Computed values

Formula; Space group; Case; Functional; Result
C18H10Ca2CuO14; P-1; -; r2SCAN+rVV10; magnetic moment 0.02 μB per atom
trigonal Al2BP3; P3m1, trigonal; under uniaxial strain of +1% in the [0001] direction; DFT-r2SCAN; "lowest optical phonon at the zone centre (negative if imaginary) 102.6 cm⁻¹; mean lattice thermal conductivity at 300 K 31.55 W/(m K); lattice thermal conductivity across the c axis at 300 K 29.92 W/(m K); lattice thermal conductivity along the c axis at 300 K 34.81 W/(m K); mean lattice thermal conductivity at 300 K with a single isotope of each element 31.68 W/(m K)"